With r2SCAN+rVV10, we obtain for ThB2C (space group R-3m) a net magnetic moment per formula unit of 0.00 μB.

Calculations on Co3Si (space group Pmmn) with r²SCAN yield a net magnetic moment per formula unit of 4.01 μB.

With r2SCAN+D4, we obtain for Bi2Po3 (space group C2/m) a net magnetic moment per formula unit of 0.00 μB.

Calculations on Mn2Fe4Ga2H (space group P4/mmm) with r²SCAN yield a net magnetic moment per formula unit of 15.55 μB.